DFT results

Crystal & Space group & Theory & Relative contribution of acoustic modes to the resistivity of holes, to the nearest 5% [%] & Hole transport lifetime τtr [fs] & Hole mobility parallel to the c axis of a uniaxial crystal [cm² V⁻¹ s⁻¹] & Hole mobility μh along the most favorable axis, calculated with full matrix elements [cm² V⁻¹ s⁻¹] & Absolute value of the Seebeck coefficient S at p = 10¹⁸ cm⁻³ (p-type, same model) [μV/K] & m*_DOS,h (HSE06 bands) [m_e] \\
\hline
cadmium silicon phosphide chalcopyrite & - & PBEsol, with HSE06's band energies & 10 & 80 & 420 & 420 & 350 & 0.44 \\
zirconium disulfide & P-3m1 & PBEsol, with HSE06's band energies & 15 & 13 & 72 & 72 & 510 & 1.90 \\